BaMg(CO3)2 (space group R-3), nickel replacing magnesium by r2SCAN with HSE06 band edges => transition level above valence band (+2/+1) 0.48 eV, transition level below conduction band (+2/+1) 5.78 eV, transition level above valence band (+1/0) 0.91 eV, transition level below conduction band (+1/0) 5.34 eV, transition level above valence band (0/-1) 4.90 eV